DFT results

We ran r2SCAN+D4 on Bi2OSCl2 in P-4m2 and found that its cell volume V is 130.4 Å³ and its number of formula units Z is 1.
We ran DFT (PBEsol) on LaAgIn3 in I4mm and found that its cell volume V is 248.1 Å³ and its number of atoms in the cell is 10.
We ran vdW-DF3-opt2 on CsLi2RhCl6 in R-3 and found that its cell volume V (hexagonal axes) is 797.3 Å³ and its number of formula units Z is 3.
When Cu2MgHfO4 in C2/m is calculated with r2SCAN+U, the cell volume V is 200.2 Å³, the number of formula units Z is 2 and the volume per atom is 12.51 Å³.
We ran MS-PBEl on Y2CuAu in Fm-3m and found that its cell volume V (Z = 4) is 354.0 Å³.
When SrBiCuS3 in Cmcm is calculated with DFT (PBE), the cell volume V is 552.3 Å³ and the number of formula units Z is 4.
We ran SevenNet-l3i5 (machine-learned potential) on ordered Hg0.5Zn0.5Se0.5Te0.25S0.25 in R3m and found that its cell volume V (hexagonal axes) is 664.4 Å³ and its number of atoms in the cell is 24.
When C3Si7 in Cm is calculated with GFN1-xTB (tight binding), the cell volume V is 298.8 Å³ and the number of formula units Z is 2.
We ran r2SCAN+D3(BJ)-ATM on ordered BiSbSe1.5Te1.5 in Cm and found that its cell volume V is 622.8 Å³ and its number of atoms in the cell is 20.
We ran MACE-MPA-0 (machine-learned potential) on CsCrBr3 in C2/m and found that its cell volume V is 705.8 Å³ and its number of atoms in the cell is 20.
When MgSi4C4O in P3m1 is calculated with r2SCAN+rVV10, the cell volume V (Z = 3) is 304.8 Å³.
When KMnCr2S5 in C2/m is calculated with DFT (r2SCAN), the cell volume V is 705.2 Å³ and the number of formula units Z is 4.